Computed values

Ta2NiTe5 (space group Cmcm) by r2SCAN+rVV10 => average QTAIM atomic volume of Ni 13.6 Å³, average QTAIM atomic volume of Ta 15.1 Å³, average QTAIM atomic volume of Te 34.2 Å³